Calculated properties

crystal  symmetry  system  theory  result
Ca4P2O  I4/mmm  -  r²SCAN with spin–orbit coupling  S_a (undoped, 900 K) -518 μV K⁻¹; intrinsic Seebeck coefficient along the c axis at 900 K 121 μV K⁻¹
Pb3ZrTi2O9  Cm  p-type carriers  r²SCAN with spin–orbit coupling  Seebeck coefficient at 300 K and a carrier concentration of 1e+18 cm⁻³ 502 μV K⁻¹; Seebeck coefficient at 300 K and a carrier concentration of 1e+19 cm⁻³ 306 μV K⁻¹; Seebeck coefficient at 300 K and a carrier concentration of 1e+20 cm⁻³ 128 μV K⁻¹; Seebeck coefficient at 300 K and a carrier concentration of 1e+21 cm⁻³ 28 μV K⁻¹
CsTmCoS3  Cmcm  -  r²SCAN+rVV10  effective mass of electrons 3.30 m_0
Ag2GaBSSe3  P1  +2% biaxial strain in the (001) plane, other dimensions held  DFT (PBEsol)  energy relative to the unstrained structure 7.587 meV per atom; avg. in-plane stress (+ = tension) 2.851 GPa
Ru2Rh4CoCu  C222  -  MACE-MPA-0 (machine-learned potential)  wavenumber of the lowest-lying optical phonon at the Brillouin zone centre (negative if imaginary) 97.72 cm-1
La6As3TeSe2  P-1  neutral La-site vacancy (next to 3 As, 1 Se and 2 Te), 36-atom supercell, elemental reference states  DFT (r2SCAN)  formation energy 3.27 eV
cadmium(II) oxide (CdO)  P63mc  conduction electrons  HSE06 with spin–orbit coupling  maximum power factor divided by relaxation time at 300 K 1.6 ×10¹⁰ W/(m K² s); maximum power factor divided by relaxation time at 600 K 4.3 ×10¹⁰ W/(m K² s); maximum power factor divided by relaxation time at 900 K 7.9 ×10¹⁰ W/(m K² s)
alluaudite-type Na2Fe3(PO4)3  -  -  r²SCAN+U  net magnetization 0.00 μB/atom